Calculated properties

Q: What does PBEsol give for Sn2TiO4 (P42/mbc)?
A: The cell volume V is 425.1 Å³ and the number of formula units Z is 4.

Q: What does HSEsol give for TiMnRhSn (No. 216)?
A: The cell volume V (16 atoms) is 227.6 Å³.

Q: What does PBEsol give for Ca4Zn2Ni3Ru (No. 8)?
A: The cell volume V is 374.7 Å³ and the number of atoms in the cell is 20.

Task: estimate the r2SCAN result for YScSe (No. 129).
Answer: cell volume V (Z = 2) 131.5 Å³ and volume per atom 21.91 Å³